Calculated properties

amorphous Pd80Si20
functional: r²SCAN
remark: a learned potential made the glass
density: 10.2 g cm⁻³

beta-silicon nitride, Mg(Si)–Al(Si) center
functional: PBE0
remark: the host may rearrange around Al_Si–Mg_Si(+1)
ε(+/0) − Ev: 0.39 eV